- melt-quenched amorphous hafnium yttrium oxide (Y/(Hf+Y) = 0.14): r2SCAN with HSE06's shift (remark: a learned potential made the glass) computed Eg (Tauc) 5.369 eV, refractive index (633 nm) 2.100
- Al4HfTi2 [I4/mmm]: GGA-PBEsol B0 119 GPa